Sn2Ge3 in C2/m / GFN1-xTB (tight binding) / unit cell volume: 547.3 Å³ / number of atoms in the cell: 20
tellurium disulfide (TeS2) in P21212 / r2SCAN+rVV10 / volume of the unit cell: 163.6 Å³ / number of atoms in the cell: 6